{"compound": "MgZn2N2", "space_group": "P-3m1", "method": "r²SCAN", "average volume per atom [Å^3/atom]": 10.9}
{"compound": "RhPdAs", "space_group": "P-62m", "system": "+1% uniaxial strain along [0001]", "method": "r²SCAN", "average volume per atom [Å^3/atom]": 14.9}
{"compound": "Ti7Te", "space_group": "Fm-3m", "method": "r²SCAN", "average volume per atom [Å^3/atom]": 17.5}
{"compound": "ScMgNi2", "space_group": "P4/mmm", "method": "r²SCAN", "average volume per atom [Å^3/atom]": 14.7}
{"compound": "Pb16CrZr15O48", "space_group": "P1", "method": "r²SCAN", "average volume per atom [Å^3/atom]": 14.4}
{"compound": "CaPbAc2O6", "space_group": "P2_1/c", "method": "r²SCAN", "average volume per atom [Å^3/atom]": 15.7}
{"compound": "NaAsSeS", "space_group": "Cc", "method": "r2SCAN+rVV10", "average volume per atom [Å^3/atom]": 24.2}
{"compound": "Ca5Y7Al16Cr2Si2O48", "space_group": "P1", "method": "r2SCAN+U", "average volume per atom [Å^3/atom]": 10.8}